Calculated properties

Within r²SCAN, orthorhombic Au₄In₃Sn (space group Pmm2) is found to have an ε_2^inter(3 eV) of 7.1 and an ε_2^inter(5 eV) of 3.7.
Hf3Zn2Al (space group P4/mmm) was studied in r²SCAN, where its ε_2^inter(3 eV) equals 15 and its ε_2^inter(5 eV) equals 8.7.